| Formula | Space group | Method | Hull distance [meV/atom] | E_coh [eV atom⁻¹] | DOS at E_F [per eV per atom] | Bare Sommerfeld coefficient [mJ/(mol K²)] | Calculated density [g cm⁻³] | Energy of formation including the spin-orbit interaction [eV atom⁻¹] |
|---|---|---|---|---|---|---|---|---|
| CeReH9 | P63/mmc | r2SCAN meta-GGA | 0.0 | 3.21 | 0.20 | 5.3 | 5.95 | -0.242 |